Calculations on n-type conduction in SiNF (space group No. 31) with r2SCAN with spin–orbit coupling yield a thermopower at 300 K for a doping level of 1e+18 cm⁻³ of -586 uV/K, a thermopower at 300 K for a doping level of 1e+19 cm⁻³ of -388 uV/K, a thermopower at 300 K for a doping level of 1e+20 cm⁻³ of -193 uV/K and a thermopower at 300 K for a doping level of 1e+21 cm⁻³ of -42 uV/K.
With r2SCAN with spin–orbit coupling, we obtain for n-type conduction in CuMg14AlO16 (space group No. 123) (remark: The undoped crystal's own electrons and holes change the coefficient by 10 μV/K or more up to 10¹⁸ per cm³ at 900 K, and the second set's often at heavier doping and lower temperature too. Those values hang on the gap, and on giving electrons and holes the same relaxation time. r2SCAN usually makes a gap too narrow. HSE06 gives these bands a gap of 2.36 eV) a thermopower at 300 K for a doping level of 1e+18 cm⁻³ of -362 uV/K, a thermopower at 300 K for a doping level of 1e+19 cm⁻³ of -176 uV/K and a thermopower at 300 K for a doping level of 1e+20 cm⁻³ of -51 uV/K.